Calculated properties

optPBE-vdW gives ZnCu$_{2}$ (Fd$\bar{3}$m) a volume of the unit cell (24 atoms) of 329.4 Å³ and a volume per atom of 13.73 Å³.
r2SCAN gives Li$_{2}$Mg$_{2}$AuCd$_{5}$ (R$\bar{3}$m) a conventional cell volume (hexagonal axes, Z = 3) of 572.4 Å³.
PBE predicts that CdZnS$_{2}$ (P$\bar{4}$m2) has a volume of the conventional unit cell of 91.92 Å³ and a number of formula units Z of 1.
r2SCAN gives SrFe4Si2P2 (I4/mmm) a unit cell volume of 248.6 Å³ and a number of atoms in the cell of 18.
PBE predicts that Cd$_{4}$As$_{2}$Br$_{3}$ (Pa$\bar{3}$) has a volume of the conventional unit cell of 2169 Å³, a number of formula units Z of 8 and a volume per atom of 30.12 Å³.
PBE+U gives HgCoF4 (Pbcn) a volume of the conventional unit cell (24 atoms) of 341.5 Å³ and a volume per atom of 14.23 Å³.
PBEsol gives ZrTiSi (I4/mmm) a unit-cell volume of 204.7 Å³ and a number of atoms in the cell of 12.
r2SCAN+rVV10 gives Cr$_{2}$Se$_{2}$ICl (Pmm2) a unit cell volume of 146.0 Å³ and a number of formula units Z of 1.
r2SCAN+U gives KMnFe$_{4}$O$_{8}$ (P2$_{1}$/c) a cell volume V of 343.3 Å³ and a number of formula units Z of 2.
MACE-MPA-0 (machine-learned potential) gives CdMg$_{3}$Sn$_{2}$O$_{8}$ (Imm2) a cell volume (28 atoms) of 352.4 Å³ and a volume per atom of 12.58 Å³.
optB88-vdW gives TiNiGeSi (Pmn2$_{1}$) a cell volume V (8 atoms) of 115.0 Å³ and a volume per atom of 14.37 Å³.
PET-OMAD-S (machine-learned potential) predicts that HfNiP (P$\bar{6}$m2) has a volume of the conventional unit cell (3 atoms) of 42.43 Å³.
r2SCAN predicts that Sc$_{2}$Sn$_{3}$TeO$_{12}$ (Cmmm) has a volume of the unit cell (Z = 2) of 431.3 Å³.
MACE-MPA-0 (machine-learned potential) gives ReWMo$_{2}$O$_{12}$ (I4mm) a cell volume V of 461.4 Å³, a number of formula units Z of 2 and a volume per atom of 14.42 Å³.
HSE06 gives NaAgSb2 (C2221) a cell volume of 447.8 Å³ and a number of formula units Z of 4.
PBE predicts that CuAu-ordered GaAlN$_{2}$ (P$\bar{4}$m2) has a volume of the unit cell of 44.84 Å³, a number of formula units Z of 1 and a volume per atom of 11.21 Å³.
r2SCAN predicts that zinc-blende GaAs (F-43m) has a unit cell volume (Z = 4) of 181.9 Å³ and a volume per atom of 22.74 Å³.
PET-OMat-S (machine-learned potential) predicts that MnRh2Al (Fm-3m) has a cell volume V of 218.4 Å³, a number of atoms in the cell of 16 and a volume per atom of 13.65 Å³.
r2SCAN gives ScZrN2 (P4/mmm) a unit-cell volume (Z = 1) of 46.76 Å³.
r2SCAN gives CoIrGe$_{2}$ (P2$_{1}$) a unit cell volume of 110.4 Å³, a number of formula units Z of 2 and a volume per atom of 13.80 Å³.
PBE gives Hf3ZrN4 (Pm-3m) a cell volume V (8 atoms) of 94.71 Å³ and a volume per atom of 11.84 Å³.
r2SCAN gives GdAsO (Imm2) a cell volume V of 229.0 Å³, a number of formula units Z of 4 and a volume per atom of 19.08 Å³.
r2SCAN predicts that Mg$_{3}$Ru$_{2}$PtSn$_{3}$ (P$\bar{6}$2m) has a unit cell volume (9 atoms) of 159.6 Å³.
r2SCAN gives Ca$_{2}$PdAu (P2$_{1}$/m) a unit cell volume of 193.8 Å³ and a number of atoms in the cell of 8.
PET-OMAD-S (machine-learned potential) gives AgZnGaAl$_{2}$ (I4mm) a unit-cell volume (Z = 2) of 181.9 Å³.
AM05 gives Pb2Sn2STe3 (Pmmm) a cell volume V of 246.1 Å³ and a number of formula units Z of 1.
PET-OMat-S (machine-learned potential) gives Zn3Ga (R-3m) a unit cell volume (hexagonal axes, Z = 3) of 193.4 Å³.
optB86b-vdW predicts that β-GaS (P63/mmc) has a unit cell volume of 175.0 Å³ and a number of formula units Z of 4.
r2SCAN gives calcium zirconate (R$\bar{3}$c) a unit cell volume (hexagonal axes) of 394.7 Å³ and a number of atoms in the cell of 30.
r2SCAN+rVV10 predicts that NbOIBr$_{2}$ (C2) has a cell volume (Z = 4) of 553.2 Å³.
r2SCAN predicts that AmO (P63mc) has a conventional cell volume of 79.88 Å³ and a number of formula units Z of 2.
PET-OMAD-S+D3(BJ) (machine-learned potential) predicts that cesium lead iodide (Pnma) has a unit-cell volume (Z = 4) of 803.5 Å³.